Simulation summary

Within r²SCAN, orthorhombic AgInSn in Ima2 is found to have an ε_2^inter(3 eV) of 10 and an ε_2^inter(5 eV) of 2.6.
Within r2SCAN+U, trigonal Cl6NaRbU in P-31c is found to have a NN U–Cl separation of 2.64 Å, a NN Na–Cl separation of 2.81 Å and a NN Rb–Cl separation of 3.31 Å.
tetragonal NbSi2TiY2 in P-4m2 was studied in r²SCAN, where its magnetic moment per atom equals 0.0 Bohr magnetons per atom.
Within r2SCAN+rVV10 with HSE06 band edges, a H interstitial defect in monoclinic HgMg2Te3 in Cc (at the allowed chemical potentials that minimize its formation energy) is found to have a formation energy at the VBM for charge state 0 of 2.50 eV and a formation energy at the VBM for charge state -1 of 3.09 eV.
rhombohedral NiRhSi4(11-20) surface in R-3m (film 7.8 angstroms in thickness) was studied in r2SCAN+rVV10, where its work function equals 5.0 eV.
Cl on S's site next to a vacancy of Zn in zinc-blende ZnS in F-43m was studied in HSE06, where its net spin moment at charge -1 equals 0 μB.
Within r²SCAN, tetragonal As3Ba2Pd4Zn in P-4m2 is found to have an ε_2^inter(0.5 eV) of 59, an ε_2^inter(0.75 eV) of 27, an ε_2^inter(1 eV) of 19, an ε_2^inter(1.25 eV) of 18, an ε_2^inter(1.5 eV) of 18 and an ε_2^inter(2 eV) of 9.1.
Within r²SCAN, La3CuAl2O9 in P-3m1 is found to have a main component V_zz of the EFG tensor at Cu of 0.191 ×10²¹ V/m², a η of the EFG at Cu of 0.68, a Cu NQCC (absolute value) of 1.02 MHz, a highest Cu NQR frequency of 0.547 MHz, a main component V_zz of the EFG tensor at Al of 0.052 ×10²¹ V/m² and a η of the EFG at Al of 0.23.
Within HSE06, pyrite-type osmium(IV) oxide is found to have a calculated band gap including spin-orbit coupling of 0.31 eV and a calculated direct band gap with SOC of 0.37 eV.
trigonal CaGa2Li2Sc in P-3m1 ((0001) plane strained biaxially by +4.5%, remaining dimensions unchanged) was studied in PET-OMat-S (machine-learned potential), where its lowest Γ-point phonon frequency excluding acoustic modes (imaginary reported as negative) equals 65.47 1/cm.
hexagonal Au2Bi3 in P63/mmc was studied in r2SCAN+rVV10, where its total DOS at the Fermi energy calculated with SOC equals 0.39 per eV per atom.
The (110) surface of CuGaSeS in I212121 (ending in CuGaSe2 over CuGaS2, from the bulk band edges) was studied in HSE06, where its surface EA equals 4.0 eV.
rhombohedral RbTbS2 (0001) deposited on rhombohedral Sb2TeSe2 (0001) was studied in r2SCAN+rVV10 with HSE06 band edges (remark: 4f levels left out), where its VBO (RbTbS2 − Sb2TeSe2) equals 0.733 eV and its CBO (RbTbS2 − Sb2TeSe2) equals 3.35 eV.
monoclinic CdCo4O8 in C2/m was studied in r2SCAN+U, where its energy above hull (E_hull) equals 63 meV atom⁻¹ and its density ρ equals 5.39 g/cm^3.
YCr6Si6 in Amm2 was studied in r²SCAN, where its 4d-projected electron count per Y site in the occupied bands equals 2.4, its occupied Y 4d band center relative to the Fermi level equals -3.15 eV, its 3d-projected electron count per Cr site in the occupied bands equals 5.2, its occupied Cr 3d band center relative to the Fermi level equals -2.25 eV, its 3p-projected electron count per Si site in the occupied bands equals 2.8 and its occupied Si 3p band center relative to the Fermi level equals -3.58 eV.
Within HSE06, rock-salt potassium iodide is found to have a formation energy from the elements of -1.6 eV atom⁻¹. Measurements on it find a formation enthalpy of -78.88 kcal/mol (298 K).
Within r2SCAN+U, Ba2Co(AsO4)2 in P-1 is found to have an elastic constant C11 of 106 GPa, an elastic constant C12 of 40.2 GPa, an elastic constant C13 of 32.8 GPa, an elastic constant C22 of 87.9 GPa, an elastic constant C23 of 44.7 GPa and an elastic constant C33 of 128 GPa.
rhombohedral AsBr6K2Li in R-3 was studied in r2SCAN+rVV10, where its energy above hull (E_hull) equals 30 meV atom⁻¹, its cohesive energy per atom equals 2.85 eV atom⁻¹ and its density ρ equals 3.66 g/cm^3.
Within r²SCAN, hexagonal Pd3Pt3Zn in P63/m is found to have a calculated band gap including spin-orbit coupling of 0.00 eV.
Within r2SCAN+U, delafossite CoCuO2 in R-3m (calculated at 300 K) is found to have a κ_L along a in a single 100 nm grain of 48 W m-1 K-1, a κ_L ∥ b (within one 100 nm grain) of 48 W m-1 K-1 and a lattice thermal conductivity along the c axis within a single 100 nm grain of 42 W m-1 K-1.
Within r²SCAN, monoclinic CoMg13 in C2/m is found to have a main component V_zz of the EFG tensor at Co of -1.30 ×10²¹ V/m², a η of the EFG at Co of 0.55, a Co NQCC (absolute value) of 13.2 MHz and a highest Co NQR frequency of 2.74 MHz.
WReS2Se2 in P-6m2 was studied in LDA, where its average volume per atom equals 18 A^3/atom.
SrCaAu4Sn2 in R-3m was studied in r²SCAN, where its total DOS at the Fermi energy calculated with SOC equals 0.37 per eV per atom.
Within LDA+U, monoclinic MgO10P2V2 in C2/m (ε_[010] = +2%, uniaxial) is found to have a magnetic moment per atom of 0.1 Bohr magnetons per atom.